First-principles data

With r²SCAN, we obtain for orthorhombic CuHgPu [No. 74] a net magnetic moment of 0.00 μB/formula unit.
Calculations on cubic La3LiSe4 [No. 221] with GGA-PBEsol yield a net magnetic moment of 0.00 μB/formula unit.
With HSE, we obtain for wurtzite BeS a net magnetic moment of 0.00 μB/formula unit.
With r²SCAN, we obtain for tetragonal CrFeMn [No. 107] a net magnetic moment of 3.5 μB/formula unit.
With r²SCAN, we obtain for Sr4ScO5 [I4/m] (remark: the magnetic order is undecided) a net magnetic moment of 0.82 μB/formula unit.
Calculations on tetragonal B2BeGeN4 [No. 82] with r²SCAN yield a net magnetic moment of 0.00 μB/formula unit.
Calculations on alpha-Fe2O3 [R-3c] with r²SCAN yield a net magnetic moment of 0.00 μB/formula unit.
With r²SCAN, we obtain for orthorhombic CsHfMnS3 [No. 63] a net magnetic moment of 4.00 μB/formula unit.
Calculations on Sr2Bi2O7 [Fd-3m] with r²SCAN (remark: the magnetic order is undecided) yield a net magnetic moment of 0.29 μB/formula unit.
Calculations on monoclinic Cu9Ir2Ni3Pt [No. 8] with r²SCAN (remark: another spin order may be lower) yield a net magnetic moment of 3.09 μB/formula unit.
Calculations on Zn4SiO6 [P21] with r²SCAN yield a net magnetic moment of 0.00 μB/formula unit.
With r²SCAN, we obtain for monoclinic C14LiO9Ta5Ti16 [No. 8] a net magnetic moment of 0.00 μB/formula unit.
With r2SCAN+rVV10, we obtain for monoclinic Ag8Hg4Se16Sn3Tc [No. 8] (remark: the magnetic order is undecided) a net magnetic moment of 0.00 μB/formula unit.
With HSE12, we obtain for hexagonal CoCu [No. 194] (remark: another spin order may be lower) a net magnetic moment of 1.93 μB/formula unit.
Calculations on LiAlO2 [P41212] with GGA-PBEsol yield a net magnetic moment of 0.00 μB/formula unit.
Calculations on orthorhombic B2CrTa [No. 63] with r²SCAN yield a net magnetic moment of 0.00 μB/formula unit.